Calculated properties

| Crystal | Symmetry | Functional | Result |
|---|---|---|---|
| RbAgN₂O₆ | P2₁/c | r2SCAN | rms vibrational amplitude of Rb in the a direction at 298 K 0.153 Å; b-axis RMS displacement of Rb at 298 K 0.154 Å; u$_{rms}$,∥c(Rb, 298 K) 0.166 Å; rms vibrational amplitude of Ag in the a direction at 298 K 0.179 Å; b-axis RMS displacement of Ag at 298 K 0.158 Å; u$_{rms}$,∥c(Ag, 298 K) 0.188 Å |
| V2C | P-3m1 | r2SCAN | u$_{rms}$,∥c(V, 298 K) 0.052 Å; u$_{rms}$ of V perpendicular to c at 298 K 0.055 Å; u$_{rms}$,∥c(C, 298 K) 0.062 Å; u$_{rms}$ of C perpendicular to c at 298 K 0.057 Å |